Computed values

[r²SCAN] ZrAuZn [P63/mmc]: imaginary part of the interband dielectric function at 3 eV = 11, imaginary part of the interband dielectric function at 5 eV = 8.1
[r²SCAN] Sc2ZrInB [P4/mmm]: imaginary part of the interband dielectric function at 0.5 eV = 41, imaginary part of the interband dielectric function at 0.75 eV = 28, imaginary part of the interband dielectric function at 1 eV = 23, imaginary part of the interband dielectric function at 1.25 eV = 19, imaginary part of the interband dielectric function at 1.5 eV = 17, imaginary part of the interband dielectric function at 2 eV = 15
[r²SCAN] tetragonal Mn3Ge [I4/mmm]: imaginary part of the interband dielectric function at 0.5 eV = 28, imaginary part of the interband dielectric function at 0.75 eV = 24, imaginary part of the interband dielectric function at 1 eV = 22, imaginary part of the interband dielectric function at 1.25 eV = 19, imaginary part of the interband dielectric function at 1.5 eV = 26, imaginary part of the interband dielectric function at 2 eV = 21
[r²SCAN] NiPtZn2 [P4/mmm]: imaginary part of the interband dielectric function at 0.5 eV = 20, imaginary part of the interband dielectric function at 0.75 eV = 17, imaginary part of the interband dielectric function at 1 eV = 16, imaginary part of the interband dielectric function at 1.25 eV = 21, imaginary part of the interband dielectric function at 1.5 eV = 20, imaginary part of the interband dielectric function at 2 eV = 16
[r²SCAN] La2NiRhSn4 [Amm2]: imaginary part of the interband dielectric function at 0.5 eV = 45, imaginary part of the interband dielectric function at 0.75 eV = 29, imaginary part of the interband dielectric function at 1 eV = 19, imaginary part of the interband dielectric function at 1.25 eV = 17, imaginary part of the interband dielectric function at 1.5 eV = 18, imaginary part of the interband dielectric function at 2 eV = 15
[r²SCAN] HoAu4 [I4/m]: imaginary part of the interband dielectric function at 0.5 eV = 12, imaginary part of the interband dielectric function at 0.75 eV = 18, imaginary part of the interband dielectric function at 1 eV = 27, imaginary part of the interband dielectric function at 1.25 eV = 36, imaginary part of the interband dielectric function at 1.5 eV = 30, imaginary part of the interband dielectric function at 2 eV = 19
[r2SCAN+rVV10] Pb2AsI [R-3m]: imaginary part of the interband dielectric function at 3 eV = 34, imaginary part of the interband dielectric function at 5 eV = 4.4
[r²SCAN] Y2MgRh4Sn3 [P-4m2]: imaginary part of the interband dielectric function at 3 eV = 9.6, imaginary part of the interband dielectric function at 5 eV = 6.5
[r²SCAN] Ti3TaRu2 [P4/mmm]: imaginary part of the interband dielectric function at 0.5 eV = 60, imaginary part of the interband dielectric function at 0.75 eV = 33, imaginary part of the interband dielectric function at 1 eV = 28, imaginary part of the interband dielectric function at 1.25 eV = 29, imaginary part of the interband dielectric function at 1.5 eV = 29, imaginary part of the interband dielectric function at 2 eV = 34
[r²SCAN] Ca2CuAu3 [Fmmm]: imaginary part of the interband dielectric function at 3 eV = 9.2, imaginary part of the interband dielectric function at 5 eV = 4.7
[r²SCAN] ZnGa3Al [P-1]: imaginary part of the interband dielectric function at 3 eV = 9.9, imaginary part of the interband dielectric function at 5 eV = 1.6
[r²SCAN] Zr6IrZn5 [Cmmm]: imaginary part of the interband dielectric function at 3 eV = 13, imaginary part of the interband dielectric function at 5 eV = 9.1
[r²SCAN] Sr2Pd3AgZn4 [P-4m2]: imaginary part of the interband dielectric function at 3 eV = 6.0, imaginary part of the interband dielectric function at 5 eV = 2.9
[r²SCAN] Th2Ni2Te [C2/m]: imaginary part of the interband dielectric function at 3 eV = 15, imaginary part of the interband dielectric function at 5 eV = 9.7
[r2SCAN+rVV10] ScTe3 [P21/m]: imaginary part of the interband dielectric function at 3 eV = 13, imaginary part of the interband dielectric function at 5 eV = 6.2
[r²SCAN] ZnIn7 [Fm-3m]: imaginary part of the interband dielectric function at 3 eV = 3.6, imaginary part of the interband dielectric function at 5 eV = 0.78